Computed values

PtGeS$_{4}$ (C2/m); r2SCAN+rVV10; u$_{rms}$(Pt) along a at 298 K: 0.080 Å; u$_{rms}$(Pt) along b at 298 K: 0.056 Å; r.m.s. amplitude of thermal vibration of Pt along the c-axis at T = 298 K: 0.058 Å; u$_{rms}$(Ge) along a at 298 K: 0.103 Å; u$_{rms}$(Ge) along b at 298 K: 0.071 Å; r.m.s. amplitude of thermal vibration of Ge along the c-axis at T = 298 K: 0.069 Å